## CaCdBr4 (calcium cadmium bromide) [C2/m]
PET-OMat-S+D3(BJ) (machine-learned potential) results
cell volume V (Z = 2): 367.2 Å³

## CdGeP2 chalcopyrite
r2SCAN results
cell volume V: 359.4 Å³
number of formula units Z: 4
volume per atom: 22.46 Å³

## Pb2SnCd2S5 (lead tin cadmium sulfide) [R3m]
PBEsol results
unit cell volume (hexagonal axes): 681.1 Å³
number of formula units Z: 3

## Ta-Ru compound TaRu [P2/m]
r2SCAN results
cell volume: 188.8 Å³
number of formula units Z: 6

## Ca-Zn-Bi compound Ca2ZnBi2 [Ibam]
PBE results
volume of the conventional unit cell (20 atoms): 610.6 Å³

## Ga3AlB4N4As4 [P-6m2]
MACE-MPA-0+D3(BJ) (machine-learned potential) results
unit cell volume: 232.1 Å³
number of formula units Z: 1
volume per atom: 14.51 Å³

## La-Ru-Tl compound La3RuTl [P63/m]
r2SCAN results
conventional cell volume (Z = 2): 303.6 Å³
volume per atom: 30.36 Å³

## rock-salt ScN
PET-OMat-S (machine-learned potential) results
unit cell volume: 92.23 Å³
number of atoms in the cell: 8

## Mn5Ti3O16 [Cm]
r²SCAN+U results
unit cell volume (Z = 2): 506.4 Å³

## Sr-Pd-In compound SrPd2In5 [Immm]
PBEsol results
cell volume (16 atoms): 368.5 Å³

## Ga2PN [P4/mmm]
optB88-vdW results
unit cell volume: 55.40 Å³
number of atoms in the cell: 4

## GaInN2 [P-3m1]
HSE06+D3 results
unit cell volume (8 atoms): 103.1 Å³
volume per atom: 12.89 Å³